Computed values

crystal & symmetry & theory & result \\
\hline
SnPb3O4 & I4mm, No. 107 & r²SCAN+rVV10 & unit cell volume 306.8 Å³; number of formula units Z 2 \\
KCuMnS2 & Cccm, No. 66 & r²SCAN & unit cell volume 406.4 Å³; number of formula units Z 4; volume per atom 20.32 Å³ \\
4H-Si & P63/mmc, No. 194 & r²SCAN & unit cell volume (8 atoms) 161.2 Å³ \\
Lu10O11(SeO3)4 & P1, No. 1 & HSE06 & unit cell volume (37 atoms) 516.5 Å³ \\
HfTe2 & P63mc, No. 186 & HSE06+D3(BJ) & unit cell volume 172.3 Å³; number of atoms in the cell 6 \\
Ba3La4O9 & R3, No. 146 & BEEF-vdW & unit cell volume (hexagonal axes) 972.8 Å³; number of atoms in the cell 48 \\
YPt5As & P4/mmm, No. 123 & r²SCAN & unit cell volume 119.1 Å³; number of atoms in the cell 7 \\
Sn3PbSe2Te2 & Fmm2 & r²SCAN & unit cell volume (32 atoms) 1004 Å³ \\
PdZrS2 & P3m1, No. 156 & r²SCAN+rVV10 & unit cell volume (Z = 1) 77.08 Å³; volume per atom 19.27 Å³ \\
KAu & Fm-3m, No. 225 & PBEsol & unit cell volume (8 atoms) 289.0 Å³; volume per atom 36.13 Å³ \\
TaCo3 & Pmmn & r²SCAN & unit cell volume 97.83 Å³; number of atoms in the cell 8 \\
PrBr3 & P63/m, No. 176 & r²SCAN+rVV10 & unit cell volume 242.4 Å³; number of formula units Z 2 \\